DFT results

[r²SCAN] nickel zinc nitride Ni4ZnN (space group C2/c, No. 15): formation enthalpy = -0.08 eV atom⁻¹
[r²SCAN] La8C3N (space group P6_3mc, No. 186): formation enthalpy = -0.35 eV atom⁻¹
[GGA-PBEsol] gold indium antimonide AuInSb2 (space group P4mm, No. 99): formation enthalpy = 0.08 eV atom⁻¹
[SevenNet-0 (machine-learned potential)] barium tantalum titanium oxide Ba3Ta2TiO9 (space group P-3m1, No. 164): formation enthalpy = -3.03 eV atom⁻¹
[r²SCAN] Sc12C5N (space group C2/m): formation enthalpy = -0.71 eV atom⁻¹
[LDA+SOC] ordered SnSSe0.5Te0.5 (space group P3m1, No. 156) (remark: doubtful: it includes the strain energy of another functional's geometry): formation enthalpy = -0.30 eV atom⁻¹
[r²SCAN+rVV10] Cd2As3I (space group C2/c, No. 15): formation enthalpy = -0.29 eV atom⁻¹
[r²SCAN] praseodymium ruthenium boride PrRu2B2 (space group Fddd, No. 70): formation enthalpy = -0.57 eV atom⁻¹
[r²SCAN+U] Sr2V0.25Sn0.75O4 (space group I4/mmm), random alloy: formation enthalpy = -2.79 eV atom⁻¹
[r²SCAN] AgAuC2O6 (space group R32), 2 + 2 superlattice: formation enthalpy = -0.80 eV atom⁻¹
[MACE-MPA-0 (machine-learned potential)] Y6Ga2N (space group Fm-3m): formation enthalpy = -0.64 eV atom⁻¹
[HSE] SrCaMn4P4 (space group Cmmm) (remark: doubtful): formation enthalpy = -0.72 eV atom⁻¹
[r²SCAN] YRuSn2 (space group Cmcm): formation enthalpy = -0.56 eV atom⁻¹
[r²SCAN] HfPtGa (space group P-62c): formation enthalpy = -1.04 eV atom⁻¹
[MACE-MPA-0+D3(BJ) (machine-learned potential)] ordered Mg0.4Zn0.6Se0.4Te0.6 (space group R3m, No. 160): formation enthalpy = -0.68 eV atom⁻¹
[r²SCAN+rVV10] C24H40CoN2Si2 (space group P-1, No. 2): formation enthalpy = -0.08 eV atom⁻¹
[r²SCAN] Ti5TaRh2 intermetallic (space group I4/mmm, No. 139): formation enthalpy = -0.41 eV atom⁻¹
[HSE] FeSbAs (space group Pmn21): formation enthalpy = 0.16 eV atom⁻¹
[r²SCAN] W5Mo7 intermetallic (space group P2/m, No. 10): formation enthalpy = 0.00 eV atom⁻¹
[DFT-LDA] Mg6SSe2Te3 (space group Pm) (remark: doubtful: it includes the strain energy of another functional's geometry): formation enthalpy = -1.02 eV atom⁻¹
[r²SCAN+rVV10] calcium magnesium telluride Ca3MgTe4 (space group R-3m, No. 166): formation enthalpy = -1.68 eV atom⁻¹
[r²SCAN] La2YPt4Ga3 (space group P-4m2): formation enthalpy = -1.08 eV atom⁻¹
[GGA-PBEsol] ZnSbSe2I (space group C2/m, No. 12): formation enthalpy = -0.44 eV atom⁻¹
[r²SCAN] lithium copper antimonide Li2CuSb (space group P4/nmm, No. 129): formation enthalpy = -0.43 eV atom⁻¹
[r²SCAN+rVV10] K3Na2SnAs3 (space group Cmce): formation enthalpy = -0.61 eV atom⁻¹
[GGA-PBEsol] Au2CdSiS3Te (space group Cm) (remark: doubtful: it relaxed to a cell whose proportions differ from the given one's by over 8%): formation enthalpy = -0.24 eV atom⁻¹
[rSCAN] thallium cadmium chromium bromide TlCdCrBr6 (space group P312, No. 149) (remark: doubtful: it includes the strain energy of another functional's geometry): formation enthalpy = -1.14 eV atom⁻¹
[GGA-PBEsol] FePtGa2 intermetallic (space group P4/mmm, No. 123): formation enthalpy = -0.32 eV atom⁻¹
[BEEF-vdW] ε-Cu3Sn (space group Pmmn, No. 59) (remark: doubtful: it includes the strain energy of another functional's geometry): formation enthalpy = 0.03 eV atom⁻¹; vs experimental value: formation enthalpy = -32.8 kJ/mol, or -0.085 eV/atom (orthorhombic Cu3Ti type)
[r²SCAN] lanthanum zinc germanide La3Zn3Ge (space group Imm2, No. 44): formation enthalpy = -0.49 eV atom⁻¹
[r²SCAN+rVV10] C15H12O5 (space group P-1, No. 2): formation enthalpy = -0.26 eV atom⁻¹
[r²SCAN+rVV10] mercury telluride HgTe3 (space group Im-3m, No. 229): formation enthalpy = -0.04 eV atom⁻¹